The 155Gd Mössbauer spectrum of Gd2Ti3Ge4 (space group Pnma) was studied in r²SCAN, where its Gd isomer shift relative to the SmPd<sub>3</sub> source equals 0.47 mm/s, its Gd quadrupole interaction eQV_zz equals 1.94 mm/s, its EFG tensor eigenvalue V<sub>zz</sub> for Gd equals 4.42 ×10²¹ V/m² and its EFG asymmetry parameter η at the Gd site equals 0.46.

Within r2SCAN+rVV10, RuV2O7 (space group Pa-3) is found to have a maximum local moment m<sub>max</sub> of 1.07 Bohr magnetons, a saturation magnetisation μ_0M_s of 0.15 T, an unsigned degree of spin polarisation at E<sub>F</sub> of 100 % and an energy gain of the FM state over the most stable alternative spin configuration of 61 meV per magnetic atom.

N on C's site next to a vacancy of Si in 4H-SiC (space group P63mc) was studied in r²SCAN (remark: N_C–v_Si can rearrange into a lower defect; v_Si(-4) may not be converged; v_Si can rearrange into a lower defect), where its complex binding energy for N<sub>C</sub> (q = +1) + Vac<sub>Si</sub> (q = -4) → (N<sub>C</sub>-Vac<sub>Si</sub>) (q = -3) (energy released on pairing) equals 3.46 eV.

Within r2SCAN with HSE06 band edges, H<sub>i</sub> in Hf<sub>2</sub>ON<sub>2</sub> (space group P1, No. 1) (in the growth regime where the defect forms most readily) is found to have a defect formation energy at mid-gap of 0.47 eV.

CePdTl (space group P-62m) was studied in r²SCAN, where its PDOS(E<sub>F</sub>) of cerium 5d orbitals per eV per atom of Ce equals 0.74, its PDOS(E<sub>F</sub>) of cerium 4f orbitals per eV per atom of Ce equals 0.84, its PDOS(E<sub>F</sub>) of palladium 4d orbitals per eV per atom of Pd equals 0.14, its PDOS(E<sub>F</sub>) of thallium 6s orbitals per eV per atom of Tl equals 0.034 and its PDOS(E<sub>F</sub>) of thallium 6p orbitals per eV per atom of Tl equals 0.65.

Within vdW-DF2, NaCl-type YbS (remark: without LO-TO splitting) is found to have a highest-frequency Γ mode without LO–TO splitting of 185 1/cm. As measured, it has a zone-centre TO phonon of 199 cm⁻¹ (IR).

MgRuRhGe (space group F-43m) was studied in r²SCAN, where its stiffness coefficient c<sub>11</sub> equals 333 GPa, its stiffness coefficient c<sub>12</sub> equals 121 GPa and its stiffness coefficient c<sub>44</sub> equals 94.0 GPa.

thallium copper thorium selenide (TlCuThSe<sub>3</sub>) (space group Cmcm, No. 63) was studied in r2SCAN+rVV10 shifted to the HSE06 gap, where its theoretical onset energy in excess of the band gap E<sub>g</sub> equals 0.32 eV, its photon energy at which the direct absorption coefficient reaches 10 μm⁻¹ equals 3.12 eV, its α at 589 nm (direct transitions only) equals 0.00 per μm and its ideal solar cell efficiency η (thickness L = 0.5 μm, direct absorption) equals 9.7 %.